GeSi2C2Sn (Cm), (100) biaxial strain, ε_∥ = +1.5%, ε_⊥ = 0 by PBEsol → density of states within about 0.2 eV of the Fermi level 0.113 states/eV per atom, energy relative to the unstrained cell 6.281 meV/atom, mean in-plane stress, positive in tension 4.351 GPa
WPt (Pmma), (100) biaxial strain, ε_∥ = -3%, ε_⊥ = 0 by PBE → density of states within about 0.2 eV of the Fermi level 0.641 states/eV per atom, mean Fermi velocity 4.139 10⁵ m/s, energy relative to the unstrained cell 69.11 meV/atom, mean in-plane stress, positive in tension -25.69 GPa